Computed values

HSE06 predicts that KRb₅Ag₂Br₄ [C2/m] (-1.5% uniaxial strain along [100]) has a mean atomic volume of 43.9 A^3/atom.
r2SCAN gives LaMg₂PtSn [I4mm] a spectral width of the hyperbolic regime of 0.00 eV and a ⟨ε_2^inter⟩ (800–2500 nm) of 25.
r2SCAN gives Ca₃UO₆ (tricalcium uranate) [R3̄] a K_0 of 103 GPa.
r²SCAN+rVV10 predicts that SnSb₂O₇ [C2/c] has a theoretical energy gap of 1.34 eV.
r2SCAN predicts that V₆CoAs [Pm3̄] has a G-modulus of 96.5 GPa, a Young's modulus E of 250 GPa, a lateral contraction ratio ν of 0.30, a density ρ of 7.14 g cm⁻³, a bulk modulus of 204 GPa and an A_U of 0.09.
r²SCAN+rVV10 gives SrLaCuSe₂S [Cmcm] an EFG V_zz (Se) of 11.6 ×10²¹ V/m², a Se quadrupolar asymmetry parameter η_Q of 0.28, an EFG V_zz (S) of 6.37 ×10²¹ V/m², a S quadrupolar asymmetry parameter η_Q of 0.73, a S quadrupolar coupling constant C_Q (absolute value) of 10.7 MHz and a highest nuclear quadrupole resonance frequency of sulfur of 5.80 MHz.
r2SCAN predicts that Ba₂ZnAl₇ [P4̄m2] has a mean atomic volume of 23.4 A^3/atom.
TASK gives ReW₃Se₇Te [P3m1] an average DOS within approximately ±0.4 eV of the Fermi level of 0.192 states/eV per atom.
r2SCAN gives Ge on the N site in La₄N₂Se₃ [C2/c] (12.5% Ge) a lattice parameter a of 13.41 Å, a lattice constant b of 10.40 Å, a cell parameter along the c axis of 6.850 Å, a ⟨d⟩ from the doped site to its 4 NNs of 2.830 Å and a relative change in volume per atom of 3.689 %.
r²SCAN+U and HSE06 gives LTT Pr₂NiO₄ a total (electronic + ionic) dielectric constant of 19.0.
r²SCAN+rVV10 gives Nb₄WSe₁₀ [R3m] a DOS at the Fermi level (SOC included) of 0.33 per eV per atom.
r2SCAN gives Cs₄IrSO₃ [Cm] a K_0 of 22 GPa.
r2SCAN predicts that CaLa5Ag6 [Cmmm] has a d_NN(Ca–Ag) of 3.26 Å and a d_NN(La–Ag) of 3.26 Å.
HSE06 gives Zn₂SiGeP₂Sb₂ [P1] (3 + 3 superlattice) an E_form of -0.15 eV per atom.
ensemble Monte Carlo (on r²SCAN's valleys corrected by HSE06) gives CaZn2N2 [P-3m1] a drop in electron drift velocity from its peak to its value at twice the peak field of 42 %, an electron peak velocity v_peak of 2.67 10⁷ cm/s, an electric field to reach 90% of the maximum electron drift velocity of 110 kV/cm, a longitudinal electron mobility (∥ E, Monte Carlo) of 790 cm2/V·s, an electric field at peak electron drift velocity of 150 kV/cm and an ensemble-averaged electron energy at a field strength of 300 kV/cm of 1.235 eV.
r2SCAN gives Y₄RhZn₃ [P4/mmm] an yttrium 4d occupation number per atom of 2.4, an occupied Y 4d band center relative to the Fermi level of -1.89 eV, a rhodium 4d occupation number per atom of 8.4, an occupied Rh 4d band center relative to the Fermi level of -2.35 eV, a zinc 3d occupation number per atom of 9.9 and an occupied Zn 3d band center relative to the Fermi level of -7.24 eV.
r²SCAN+rVV10 and r²SCAN gives SrSn₃Se₄ [Pm] an elastic modulus c46 of 0.1 GPa.
PBEsol gives Mg₃S₂Te [P6₃mc] a m_h* (harmonic average over directions) of 0.482 m_0, a G_H of 14.52 GPa, an isotropic Young's modulus in the Voigt–Reuss–Hill (VRH) scheme of 39.56 GPa, a stiffness matrix element C11 of 71.13 GPa and a stiffness matrix element C12 of 40.15 GPa.
r2SCAN predicts that Mn5Pd6Ge [C2/m] has a μ_Ge of -0.05 μB.
r2SCAN predicts that Mg₂BN₂Cl [Pbca] has a square root of the a-axis mean-square displacement of N at 298 K of 0.094 Å, an RMS atomic displacement (N, b axis, 298 K) of 0.085 Å, an rms thermal displacement of N atoms parallel to c at 298 K of 0.087 Å, a square root of the a-axis mean-square displacement of Cl at 298 K of 0.121 Å, an RMS atomic displacement (Cl, b axis, 298 K) of 0.110 Å and an rms thermal displacement of Cl atoms parallel to c at 298 K of 0.110 Å.
LDA predicts that Sc2MnZn [Cmmm] (spins parallel) has an average DOS within approximately ±0.4 eV of the Fermi level of 1.138 states/eV per atom, a spin polarisation near the Fermi level of -45.53 % and a highest spin moment of any atom of 1.629 μB.
r²SCAN with HSE06 band edges gives a vacancy on the Be sublattice in Zn₃BeSe₄ [P4̄3m] an unpaired electron number in the q = -1 state of 1 and an unpaired electron number in the q = -2 state of 0.00.
HSE06 predicts that MgHfRhGa [F4̄3m] has a theoretical energy gap of 0.00 eV.
HSE12 gives HfVSi [P4/nmm] a theoretical energy gap of 0.00 eV.